Within PET-OMat-S (machine-learned potential), Au2CdSiS3Se (Cm, no. 8) (remark: doubtful: it relaxed to a cell whose proportions differ from the given one's by over 8%) is found to have a frequency of the lowest Γ-point optical mode (negative values denote imaginary frequencies) of 35.78 cm^-1. Si (110) covered by Y3Si5, with interfacial Ir was studied in r2SCAN with HSE06 band edges (remark: this method failed its lab check), where its Schottky barrier to the conduction band equals 0.57 eV and its Schottky barrier to the valence band equals 0.55 eV.